Li7NbO6 (R3) / DFT (r2SCAN) / volume of the unit cell (hexagonal axes): 382.8 Å³ / number of formula units Z: 3
wurtzite CdSe / PBE+D4 / volume of the unit cell (Z = 2): 115.7 Å³
KRbAg2ZrTe4 (P2) / SG4 / conventional cell volume: 297.0 Å³ / number of formula units Z: 1 / volume per atom: 33.00 Å³
α-ThSiO4 / DFT (r2SCAN) / cell volume V: 323.5 Å³ / number of formula units Z: 4